crystal; symmetry; method; result
orthorhombic Ti₅VGa₆; Immm; r2SCAN; "states at the Fermi level per eV per atom of its element (Ti 3d) 0.76; states at the Fermi level per eV per atom of its element (V 3d) 0.78; states at the Fermi level per eV per atom of its element (Ga 4s) 0.011; states at the Fermi level per eV per atom of its element (Ga 4p) 0.11"
La2Ni8As; Amm2; r2SCAN; "nearest neighbours (Ni–As) 2.32 Å; nearest neighbours (Ni–Ni) 2.43 Å; nearest neighbours (La–Ni) 2.81 Å"